First-principles data

[r2SCAN meta-GGA] Hf4Co2AsP (Pm, no. 6): colour CIELAB (L*) = 73, colour CIELAB (a*) = 1, colour CIELAB (b*) = 2, colour CIELAB (C*) = 2
[r2SCAN meta-GGA] YMgSi (P-62m, no. 189): colour CIELAB (L*) = 76, colour CIELAB (a*) = -1, colour CIELAB (b*) = -2, colour CIELAB (C*) = 3
[r2SCAN meta-GGA] Fe2B7 (Pbam, no. 55): colour CIELAB (L*) = 74, colour CIELAB (a*) = -1, colour CIELAB (b*) = 4, colour CIELAB (C*) = 4
[r2SCAN meta-GGA] Pd2ZrGa (Fm-3m, no. 225): colour CIELAB (L*) = 69, colour CIELAB (a*) = -4, colour CIELAB (b*) = 2, colour CIELAB (C*) = 4
[r2SCAN meta-GGA] Sc7Ru3 (C2/m, no. 12): colour CIELAB (L*) = 80, colour CIELAB (a*) = 0.00, colour CIELAB (b*) = 2, colour CIELAB (C*) = 2
[r2SCAN meta-GGA] Ti4Fe3Pd (P4/mmm, no. 123): colour CIELAB (L*) = 76, colour CIELAB (a*) = 3, colour CIELAB (b*) = 4, colour CIELAB (C*) = 5
[r2SCAN meta-GGA] Sr3Mg9Ag2 (Immm, no. 71): colour CIELAB (L*) = 89, colour CIELAB (a*) = 0.00, colour CIELAB (b*) = 6, colour CIELAB (C*) = 6
[r2SCAN meta-GGA] Hf4PtGa3 (Pmm2, no. 25): colour CIELAB (L*) = 76, colour CIELAB (a*) = 1, colour CIELAB (b*) = 6, colour CIELAB (C*) = 6